Calculated properties

CaSnS2 (Pmn21) was studied in r2SCAN, where its calculated band-gap energy equals 0.8 eV. NbTi$_2$ScC$_4$ (Imma, orthorhombic) was studied in HSE06, where its calculated band-gap energy equals 0.0 eV. TiNiP (Pnma) was studied in r2SCAN, where its calculated band-gap energy equals 0.0 eV. AgMgAlF6 (P-31c) was studied in HSE06, where its calculated band-gap energy equals 5.1 eV. Within LDA, Sn$_2$Zr$_4$CN (P$\bar{3}$m1, trigonal) is found to have a calculated band-gap energy of 0.0 eV. Within HSE06, SrZnF6 (P-1) is found to have a calculated band-gap energy of 2.2 eV. VTi$_2$SSe$_5$ (P3m1, trigonal) (on the lattice of Hf2VSSe5) was studied in sX-LDA, where its calculated band-gap energy equals 0.0 eV. TiHf$_3$N$_2$ (Amm2, orthorhombic) (+1% biaxial strain in the (001) plane) was studied in HSE06, where its calculated band-gap energy equals 0.0 eV.